DFT results

According to PET-MAD-S 1.6 (machine-learned potential), Fr2NaAlF6 (Fm-3m) has a unit cell volume (40 atoms) of 704.9 Å³. At the DFT (r2SCAN) level, Cr3TlB4 (Pmmm) (remark: doubtful) shows a unit cell volume of 87.53 Å³ and a number of atoms in the cell of 8. At the DFT (r2SCAN) level, tetragonal strontium hafnium oxide (I4/mcm) shows a volume of the conventional unit cell (20 atoms) of 273.5 Å³. At the hybrid DFT (HSE06) level, K2CuCrF6 (Fm-3m) shows a cell volume of 566.4 Å³ and a number of atoms in the cell of 40. At the DFT (r2SCAN) level, Nb3In (P4/mmm) shows a cell volume of 75.42 Å³ and a number of formula units Z of 1. At the DFT (PBEsol) level, CaPdGe2 (Cmcm) shows a cell volume V (Z = 4) of 299.7 Å³. According to DFT (r2SCAN), AgMgInSe3 (Cm) has a volume of the unit cell (12 atoms) of 329.4 Å³ and a volume per atom of 27.45 Å³. At the SevenNet-l3i5 (machine-learned potential) level, GeBiSbTe4 (P2) shows a unit cell volume of 475.3 Å³, a number of formula units Z of 2 and a volume per atom of 33.95 Å³.